DFT results

## La₂Ir₄GaAs₃ (P4̄m2)
r2SCAN results
reflectance at 450 nm: 45 %
reflectance at 550 nm: 43 %
reflectance at 633 nm: 46 %
reflectance at 650 nm: 47 %

## Ba₂Au₆Ga (P3̄m1)
r2SCAN results
reflectance at 450 nm: 55 %
reflectance at 550 nm: 59 %
reflectance at 633 nm: 56 %
reflectance at 650 nm: 56 %

## Y₂ScIn₉ (P4/mmm)
r2SCAN results
reflectance at 450 nm: 66 %
reflectance at 550 nm: 71 %
reflectance at 633 nm: 72 %
reflectance at 650 nm: 72 %

## ZrTi₂PtN (P4/mmm)
r2SCAN results
reflectance at 450 nm: 49 %
reflectance at 550 nm: 49 %
reflectance at 633 nm: 50 %
reflectance at 650 nm: 52 %

## La3GaO (P4/mmm)
r2SCAN results
reflectance at 450 nm: 58 %
reflectance at 550 nm: 60 %
reflectance at 633 nm: 64 %
reflectance at 650 nm: 64 %

## Ca₃Y₃Sn₄ (Amm2)
r2SCAN results
reflectance at 450 nm: 45 %
reflectance at 550 nm: 49 %
reflectance at 633 nm: 46 %
reflectance at 650 nm: 46 %

## Ti₄TaIr₅ (P4/mmm)
r2SCAN results
reflectance at 450 nm: 58 %
reflectance at 550 nm: 55 %
reflectance at 633 nm: 53 %
reflectance at 650 nm: 53 %

## Sc₄GeTe₂Se (P2/m)
r2SCAN results
reflectance at 450 nm: 32 %
reflectance at 550 nm: 35 %
reflectance at 633 nm: 38 %
reflectance at 650 nm: 38 %

## ScPtSn (P6̄2m)
r2SCAN results
reflectance at 450 nm: 50 %
reflectance at 550 nm: 52 %
reflectance at 633 nm: 48 %
reflectance at 650 nm: 48 %

## Ti₂NiPt (Pmmn)
r2SCAN results
reflectance at 450 nm: 53 %
reflectance at 550 nm: 51 %
reflectance at 633 nm: 55 %
reflectance at 650 nm: 55 %

## La₂AlGe₃ (Imm2)
r2SCAN results
reflectance at 450 nm: 45 %
reflectance at 550 nm: 44 %
reflectance at 633 nm: 50 %
reflectance at 650 nm: 52 %

## TaNb₂In (P4/mmm)
r2SCAN results
reflectance at 450 nm: 50 %
reflectance at 550 nm: 61 %
reflectance at 633 nm: 62 %
reflectance at 650 nm: 62 %